Simulation summary

r²SCAN+rVV10, against HSE06's band edges predicts that Cu incorporated on the Cd sublattice (Cu_Cd) in ordered Mg0.5Cd0.5SnAs2 (I-4) has an acceptor level above the VBM of 0.09 eV and a distance of the deepest charge transition level from the closer band edge of 0.09 eV.
a hydrogen-like model (on r²SCAN's band mass) gives Li incorporated on the Cd sublattice (Li_Cd) in tetragonal CdP2 (remark: a hydrogen-like estimate) an acceptor level above the VBM of 0.10 eV and a distance of the deepest charge transition level from the closer band edge of 0.10 eV.